Simulation summary

C11H6ClO3P (P-1), at 4.5 GPa
functional: r2SCAN+D3(BJ)
longest distance from O to its first shell of neighbours: 1.399 Å
change in volume: -17.32 %